Simulation summary

With r2SCAN+rVV10, we obtain for Bi$_2$SnS$_4$ (No. 12) a number of electrons in occupied 3p states per S atom of 4.7 and a centroid of the occupied S 3p PDOS (E$_{VBM}$ = 0) of -3.11 eV.